Simulation summary

Crystal & Space group & Case & Theory & Remark & Result \\
\hline
a-Si50N17H33 (at.%, 1.855 g/cm3) & - & - & r²SCAN+rVV10 & a learned potential made the glass & vibrational entropy (300 K) 1.64 k_B per atom; zero-point energy (ZPE) 129 meV/atom \\
Ru2IrAg & Pmmm & - & PBEsol+DMFT & - & Sommerfeld coefficient 12.908 mJ/(mol K²) \\
Mn(C4H4N2)2(SeCN)2 & C2/m & - & r²SCAN+rVV10 & - & vibrational contribution to the entropy at 50 K 68 J/(mol K); vibrational contribution to the entropy at 100 K 157 J/(mol K); vibrational contribution to the entropy at 200 K 297 J/(mol K); vibrational contribution to the entropy at 298 K 405 J/(mol K); vibrational contribution to the entropy at 600 K 672 J/(mol K); vibrational contribution to the entropy at 1000 K 929 J/(mol K) \\
SrCaAgSi3 & Fmmm & - & DFT-r2SCAN & - & hull distance 9 meV/atom; cohesion energy 3.97 eV/atom; electronic DOS g(EF) 0.14 per eV per atom; band value of the electronic specific heat coefficient 1.92 mJ/(mol K²); density ρ 3.89 g/cm³ \\
La3Lu5Pd4 & P4/mmm & element: La, at: X & a learned potential, harmonic, at constant volume, without any electrons' part, on a structure that the potential relaxed and DFT didn't & - & MLIP harmonic CV(298 K) 295 J/(mol K) \\
Pd5TlAs & P4/mmm & - & DFT-r2SCAN & - & Cv(50 K) 70.0 J/(mol K); Cv(100 K) 129.5 J/(mol K); Cv(200 K) 161.0 J/(mol K); Cv(298 K) 168.0 J/(mol K); Cv(600 K) 172.9 J/(mol K); Cv(1000 K) 174.3 J/(mol K) \\
calcite-type GaBO3 & - & - & r²SCAN, quasi-harmonic to first order, at constant pressure, with the electrons' part, if any & - & heat capacity at constant pressure at 300 K (r2SCAN) 76.0 J/(mol K) \\
monoclinic Zr3Ru2Ga4 & C2/m & - & DFT-r2SCAN & - & hull distance 91 meV/atom; cohesion energy 5.15 eV/atom; electronic DOS g(EF) 0.65 per eV per atom; band value of the electronic specific heat coefficient 13.86 mJ/(mol K²); density ρ 7.96 g/cm³ \\
Ca4HoO(BO3)3 & Cm & - & DFT-r2SCAN & - & vibrational contribution to the entropy at 50 K 22 J/(mol K); vibrational contribution to the entropy at 100 K 81 J/(mol K); vibrational contribution to the entropy at 200 K 212 J/(mol K); vibrational contribution to the entropy at 298 K 324 J/(mol K); vibrational contribution to the entropy at 600 K 571 J/(mol K); vibrational contribution to the entropy at 1000 K 779 J/(mol K) \\
rhombohedral Rh3PO7 & R3m & - & PBEsol+DMFT & - & Sommerfeld coefficient 25.46 mJ/(mol K²) \\
rhombohedral Mo6Cr7 & R-3m & - & DFT-r2SCAN & - & hull distance 265 meV/atom; cohesion energy 4.21 eV/atom; electronic DOS g(EF) 1.05 per eV per atom; band value of the electronic specific heat coefficient 32.2 mJ/(mol K²); density ρ 8.91 g/cm³ \\
tetragonal Cr3Rh4Si & I4/mmm & - & DFT-r2SCAN & - & hull distance 0.0 meV/atom; cohesion energy 4.99 eV/atom; electronic DOS g(EF) 0.71 per eV per atom; band value of the electronic specific heat coefficient 13.36 mJ/(mol K²); density ρ 9.24 g/cm³ \\
orthorhombic Sr2Au6SiAs & Pmmn & - & DFT-r2SCAN & - & hull distance 77 meV/atom; cohesion energy 3.71 eV/atom; electronic DOS g(EF) 0.38 per eV per atom; band value of the electronic specific heat coefficient 8.9 mJ/(mol K²); density ρ 10.62 g/cm³; SOC-corrected formation energy -0.552 eV/atom \\
orthorhombic HfZr2TiN4 & Pmmm & - & PBEsol+DMFT & - & Sommerfeld coefficient 7.352 mJ/(mol K²) \\
monoclinic Cs3UNp2S6 & C2/m & - & r²SCAN+rVV10 & - & hull distance 0.0 meV/atom; cohesion energy 4.93 eV/atom; electronic DOS g(EF) 0.13 per eV per atom; band value of the electronic specific heat coefficient 3.6 mJ/(mol K²); density ρ 5.96 g/cm³; SOC-corrected formation energy -1.836 eV/atom \\
orthorhombic V12Ge3P & Pmmm & - & DFT-r2SCAN & - & hull distance 8 meV/atom; cohesion energy 4.91 eV/atom; electronic DOS g(EF) 1.23 per eV per atom; band value of the electronic specific heat coefficient 46.6 mJ/(mol K²); density ρ 6.87 g/cm³ \\